GaAs/In0.375Al0.1875Ga0.4375As0.125P0.8125Sb0.0625 heterostructure, coherently strained to (001)-oriented GaAs; HSE06 with spin–orbit coupling; conduction band lineup (In0.375Al0.1875Ga0.4375As0.125P0.8125Sb0.0625 measured from GaAs) 0.273 eV; valence band lineup (GaAs measured from In0.375Al0.1875Ga0.4375As0.125P0.8125Sb0.0625) 0.308 eV; computed band gap of GaAs 1.304 eV; computed band gap of In0.375Al0.1875Ga0.4375As0.125P0.8125Sb0.0625 1.885 eV